First-principles data

| compound | symmetry | functional | result |
|---|---|---|---|
| CsPH2 | Amm2 | r2SCAN+rVV10 | cell volume V (Z = 2) 172.1 Å³; volume per atom 21.51 Å³ |
| Pt3Si | Pm-3m | r²SCAN | cell volume V 58.41 Å³; number of formula units Z 1 |
| BeHg3S4 | I-42m | GGA-PBEsol | cell volume V (16 atoms) 349.6 Å³ |
| NbMoSn | Cmcm | r²SCAN | cell volume V 217.2 Å³; number of formula units Z 4 |
| CsCuSnSe3 | Cmcm | r2SCAN+rVV10 | cell volume V 660.0 Å³; number of formula units Z 4 |
| vacancy-ordered double perovskite Rb2PtI6 | - | r2SCAN+rVV10 | cell volume V (36 atoms) 1397 Å³ |
| Pd4CuGa | C2/m | BEEF-vdW | cell volume V (Z = 2) 179.4 Å³; volume per atom 14.95 Å³ |
| MgAl2S4 | R-3m | r2SCAN+rVV10 | cell volume V (hexagonal axes) 430.9 Å³; number of atoms in the cell 21 |